r2SCAN+rVV10 gives Na₃MoO₄F (Pnma, #62) a modulus of elasticity in shear of 24 GPa and an E-modulus of 61 GPa.
r²SCAN predicts that PdTi₃S₆ (palladium titanium sulfide) (P3̄1c, #163) has an unscreened free-electron (Drude) plasma energy of 1.81 eV, a minimum Drude plasma frequency over polarization directions of 1.62 eV, a first (lowest) plasmon energy of 20.76 eV, a solar absorptance αs (opaque) of 58 %, a daylight transmittance of a 10 nm film of 39 % and a hyperbolic bandwidth of 0.00 eV.
r2SCAN shifted to the HSE06 gap gives CsMgZn₃As₂P (Pmm2, #25) a calculated absorption onset relative to the band gap of 1.04 eV, a direct absorption edge (α = 10 μm⁻¹) of 2.84 eV, a direct optical absorption coefficient α at λ = 589 nm of 2.0 per μm and an ideal solar cell efficiency η (thickness L = 0.5 μm, direct absorption) of 15.0 %.
HSE06 + SOC gives conduction electrons in BaTiOF₄ (Pbcm, #57) a Seebeck coefficient α for a doping density of 1e+18/cm³ at room temperature of -752 μV/K, a Seebeck coefficient α for a doping density of 1e+19/cm³ at room temperature of -554 μV/K, a Seebeck coefficient α for a doping density of 1e+20/cm³ at room temperature of -355 μV/K and a Seebeck coefficient α for a doping density of 1e+21/cm³ at room temperature of -149 μV/K.
r2SCAN with HSE06 band edges predicts that a RhSi/BAs(001) Schottky junction (remark: this method failed a lab check: a barrier's change between two contacts on one III–V crystal; this method failed a lab check: a barrier's change between two nitrides or other such compounds on Si or Ge) has an electron injection barrier of 1.45 eV and a hole injection barrier of 0.310 eV.
SevenNet-0 (machine-learned potential) predicts that Cu₂InGaSe₂S₂ (Fmm2, #42) (-0.75% uniaxial strain along [010]) has a lowest zone-center optical phonon frequency (negative if imaginary) of 56.94 cm^-1.
r2SCAN+U gives TiV₂O₄ (titanium vanadium oxide) (Fd3̄m, #227) a mean on-site force constant Φii of Ti of 470 N/m, a mean on-site force constant Φii of V of 228 N/m and a mean on-site force constant Φii of O of 200 N/m.
r²SCAN predicts that SmCuGa3 (I4mm) has a density of states at the Fermi energy of 0.25 per eV per atom.
r²SCAN gives ZnTa2(P2O7)3 (P21/c) a bulk modulus of 40 GPa.
r2SCAN+rVV10 gives BaNpCl₆ (barium neptunium chloride) (R3̄, #148) a magnetic moment of 0.38 μ_B/atom.
r²SCAN gives Sb on Si's site next to a vacancy of Si in zinc-blende SiGe (F-43m) (an ordered alloy) (remark: Sb_Si–v_Si(-1) can rearrange into a lower defect; Sb_Si–v_Si(-2) can rearrange into a lower defect; Sb_Si–v_Si can rearrange into a lower defect) a double acceptor level (1-/2-) above Ev of 0.60 eV.
HSE gives Sr₂PdPt₄Si₃ (strontium palladium platinum silicide) (P4̄m2, #115) a calculated E_gap of 0.00 eV.
HSE predicts that Pt2CoNiCu2Al4 (Cm) has a volume of 14.4 Å³/atom.
r²SCAN predicts that Ni₂MnIrO₈ (nickel manganese iridium oxide) (Cmmm, #65) has a Curie temp. of 305 K, a mean-field ordering temperature of 476 K, a Weiss temperature of -80 K and a magnon bandwidth of 240 meV.
PET-OMAD-S (machine-learned potential) predicts that ScAl2N3 (I-4m2) (at 5 GPa) (remark: without LO-TO splitting) has a maximum zone-center phonon frequency (no LO-TO splitting) of 758 cm^-1.
r²SCAN predicts that NaAgZnCl₄ (sodium silver zinc chloride) (Imma, #74) has a me* along b of 0.32 m₀, an electron effective mass me* along the c direction of 0.37 m₀ and an effective mass of electrons along the crystallographic a axis of 0.41 m₀.